Crystal  Symmetry  Theory  E above hull [meV atom⁻¹]  Cohesive energy (E_coh) [eV per atom]  Density [g/cm3]
GaPSe3S  P1  r2SCAN+rVV10  0.0  3.35  4.11